zinc-blende magnesium selenide(110) slab
functional: r2SCAN
surface energy: 0.54 J/m2

B2 CaPd(111) slab
functional: r2SCAN
surface energy: 0.90 J/m2

KBiP2S7 (P21/c), (110) surface, ending in S over S
functional: r2SCAN+rVV10
surface energy: 0.26 J/m2

tetragonal Mg2RhIrIn2(210) slab (P42/nnm)
functional: LDA
remark: perhaps lowered by a distortion
surface energy: 1.50 J/m2